{"formula": "SiTe2 (silicon ditelluride)", "sg": "I-42d", "xc": "HSE06 with spin-orbit coupling", "calculated band gap [eV]": 1.4}
{"formula": "YAM (yttrium aluminum monoclinic)", "case": "Fe-for-Al substitution", "xc": "the study of a defect (r²SCAN, against HSE06's band edges)", "defect's formation energy in mid-gap, under the growth that favours it [eV]": 0.42}
{"formula": "USnBr6", "sg": "P-1", "xc": "r²SCAN+rVV10 shifted to the HSE06 gap", "calculated onset above band gap [eV]": 0.58, "onset of direct absorption at 10 per μm [eV]": 4.87, "direct absorption at 589 nm [per μm]": 0.00, "efficiency of an ideal solar cell 0.5 μm thick by direct absorption [%]": 3.5}
{"formula": "hcp cobalt", "xc": "rev-vdW-DF2", "isotropic shear modulus [GPa]": 113, "isotropic Young's modulus [GPa]": 290, "isotropic Poisson's ratio": 0.289, "elastic constant C11 [GPa]": 387, "elastic constant C12 [GPa]": 180, "elastic constant C13 [GPa]": 124, "expt.": "shear modulus = 80 GPa (298 K), Young's modulus = 206.8 GPa (hcp), Poisson's ratio = 0.32 (α (hexagonal)), C11 = 307 GPa (hcp), C12 = 166.2 GPa (hcp, single crystal, 73 K), C13 = 103 GPa (single crystal, 298 K)"}
{"formula": "Au4Zn3Ga", "sg": "I4/mmm", "xc": "r2SCAN", "absorption of a small sphere in water (400 to 700 nm) [μm²/μm³]": 12, "absorption of a small sphere in water (700 to 1350 nm) [μm²/μm³]": 2.4}
{"formula": "ScZrAl", "sg": "P4/nmm", "xc": "r2SCAN", "resistivity times mean free path along worst axis [×10⁻¹⁶ Ω m²]": 59.3, "spin polarisation of current [%]": -5}
{"formula": "Al0.75Ga0.25As0.5625Sb0.4375/In0.125Al0.875As0.5625Sb0.4375 on a (001) InP substrate", "xc": "HSE06 + SOC", "electron barrier from the first layer into the second [eV]": -0.0298, "hole barrier from the first layer into the second [eV]": 0.0423, "calculated first layer's gap [eV]": 1.54, "calculated second layer's gap [eV]": 1.56}
{"formula": "Ca3ZnO", "sg": "Pm-3m", "xc": "LDA", "remark": "doubtful", "shear modulus (Hill average) [GPa]": 34.49, "Young's modulus (Hill average) [GPa]": 85.03, "elastic constant C11 [GPa]": 87.88, "elastic constant C12 [GPa]": 35.57, "Poisson's ratio (Hill average)": 0.233, "longitudinal speed of sound in a polycrystal [km/s]": 5.582}
{"formula": "monoclinic NdSe2(100) on a monoclinic Ga2O3(100) substrate", "xc": "r²SCAN+rVV10", "work of separation [J/m²]": 0.388, "shortest distance across [Å]": 2.88, "interface dipole [eV]": -0.492}
{"formula": "TiTaCo5Pt", "sg": "Pmm2", "xc": "BLYP", "calculated band gap [eV]": 0.0}
{"formula": "PrNiC2", "sg": "Amm2", "xc": "r2SCAN", "absorption of a small sphere in water (400 to 700 nm) [μm²/μm³]": 15, "absorption of a small sphere in water (700 to 1350 nm) [μm²/μm³]": 6.5}
{"formula": "Hf3ZnGa3", "sg": "C2/m", "case": "(001)-oriented surface, 12.3 Å film", "xc": "r2SCAN", "density of states within about 0.2 eV of the Fermi level [states/eV per atom]": 0.519}